DFT results

HSE06 + SOC run on Aurivillius-phase La₂Bi₂Ti₃O₁₂, holes in the valence band finished: Seebeck coefficient α for a doping density of 1e+18/cm³ at 900 K = 827 μV K⁻¹, Seebeck coefficient α for a doping density of 1e+19/cm³ at 900 K = 629 μV K⁻¹, Seebeck coefficient α for a doping density of 1e+20/cm³ at 900 K = 431 μV K⁻¹, Seebeck coefficient α for a doping density of 1e+21/cm³ at 900 K = 238 μV K⁻¹
r²SCAN, for the best-conducting or the mean polarisation run on NbNF (space group P4/mmm) finished: energy of the first plasmon for the polarisation of highest conductivity or averaged over polarisations = 2.69 eV
DFT (PBEsol) run on ScZrMo₄ (space group F4̄3m) finished: near-Fermi-level density of states (DOS, window half-width ≈ 0.2 eV) = 0.730 states/eV per atom, Hill-averaged shear modulus G_H = 61.97 GPa, VRH Young's modulus = 167.5 GPa, elastic stiffness c11 = 257.1 GPa, elastic stiffness c12 = 153.1 GPa, elastic stiffness c44 = 69.68 GPa
DFT (r2SCAN) run on Sr₃MgZn₈ (space group R3m) finished: plasma energy = 4.32 eV, root mean square (RMS) electron velocity on the Fermi surface = 5.73 ×10⁵ m/s, ρ_0 × λ = 16.2 ×10⁻¹⁶ Ω m², minimum plasma frequency = 4.03 eV, maximum plasma energy ħω_p = 4.46 eV, ρλ product along the best axis = 15.0 ×10⁻¹⁶ Ω m²